When CaScPt2Zn [I-4m2, #119] is calculated with r²SCAN, the interband imaginary permittivity ε″ at 0.5 eV is 56, the interband imaginary permittivity ε″ at 0.75 eV is 30, the interband imaginary permittivity ε″ at 1 eV is 23, the interband imaginary permittivity ε″ at 1.25 eV is 17, the interband imaginary permittivity ε″ at 1.5 eV is 14 and the interband imaginary permittivity ε″ at 2 eV is 9.8. We ran r²SCAN on CaNiZn [Pnma] and found that its interband imaginary permittivity ε″ at 0.5 eV is 55, its interband imaginary permittivity ε″ at 0.75 eV is 41, its interband imaginary permittivity ε″ at 1 eV is 30, its interband imaginary permittivity ε″ at 1.25 eV is 30, its interband imaginary permittivity ε″ at 1.5 eV is 29 and its interband imaginary permittivity ε″ at 2 eV is 18. We ran r²SCAN on Y2MgAg6 [C2/m] and found that its interband imaginary permittivity ε″ at 3 eV is 10 and its interband imaginary permittivity ε″ at 5 eV is 5.3. When Y3InTe [P2_1/m, #11] is calculated with r2SCAN+rVV10, the interband imaginary permittivity ε″ at 3 eV is 9.3 and the interband imaginary permittivity ε″ at 5 eV is 6.3. We ran r²SCAN on TaCoAs [P-62m] and found that its interband imaginary permittivity ε″ at 0.5 eV is 56, its interband imaginary permittivity ε″ at 0.75 eV is 32, its interband imaginary permittivity ε″ at 1 eV is 32, its interband imaginary permittivity ε″ at 1.25 eV is 31, its interband imaginary permittivity ε″ at 1.5 eV is 29 and its interband imaginary permittivity ε″ at 2 eV is 21. When Sc3Pt2Ga3 [P-62m, #189] is calculated with r²SCAN, the interband imaginary permittivity ε″ at 0.5 eV is 62, the interband imaginary permittivity ε″ at 0.75 eV is 43, the interband imaginary permittivity ε″ at 1 eV is 55, the interband imaginary permittivity ε″ at 1.25 eV is 43, the interband imaginary permittivity ε″ at 1.5 eV is 29 and the interband imaginary permittivity ε″ at 2 eV is 18. We ran r²SCAN on La2Cu3Au [Fmmm, #69] and found that its interband imaginary permittivity ε″ at 3 eV is 8.6 and its interband imaginary permittivity ε″ at 5 eV is 5.0. We ran r²SCAN on La3NiAu3 [Imm2, #44] and found that its interband imaginary permittivity ε″ at 3 eV is 7.8 and its interband imaginary permittivity ε″ at 5 eV is 5.9.